Computed values

We ran DD-r2SCANH with spin-orbit coupling on LaCuO₂ (#62) and found that its DD-r2SCANH minimum direct gap minus fundamental gap is 0.40 eV.
When scheelite-type neodymium arsenate is calculated with DD-r2SCANH (remark: 4f levels left out), the DD-r2SCANH minimum direct gap minus fundamental gap is 0.00 eV.